Simulation summary

compound, space group, method, result
EuCs2I2Cl2, "I4/mmm, no. 139", r2SCAN+rVV10, "sizes of spin moments (with spin-orbit coupling, Eu) 6.82 μB; net spin moment (with spin-orbit coupling) 6.98 μB per formula unit"
hexagonal Laves phase Ru2Yb, -, DFT (r2SCAN), "sizes of spin moments (with spin-orbit coupling, Yb) 0.26 μB; net spin moment (with spin-orbit coupling) 0.90 μB per formula unit"
SrAm2(PO4)2, R-3m, DFT (r2SCAN), "sizes of spin moments (with spin-orbit coupling, Am) 6.08 μB; net spin moment (with spin-orbit coupling) 13.73 μB per formula unit"
RuReV2, "P4/mmm, no. 123", DFT (r2SCAN), "sizes of spin moments (with spin-orbit coupling, V) 0.41 μB; sizes of spin moments (with spin-orbit coupling, Re) 0.18 μB; net spin moment (with spin-orbit coupling) 0.62 μB per formula unit"